Formula  Symmetry  Theory  Remark  Magnetic moment per formula unit [μB]
vanadium dioxide chloride  Ima2  r2SCAN+rVV10  -  0.00
full-Heusler Ni2TiIn  -  PBE+D3  -  0.00
GeSb4Te4  P-3m1  r2SCAN+D4  -  0.00
Sc5ZrSi4  P4/m  GGA-PBE  -  0.00
MnZr3Se8  R-3m  r2SCAN+rVV10  -  3.06
SrCeHg2  P4/mmm  r²SCAN  another spin order may be lower  1.19
Ta2IrC2  I4/mmm  GGA-PBEsol  -  0.00
manganese disulfide  Pa-3  revPBE  other calculations of this phase find no net moment  1.01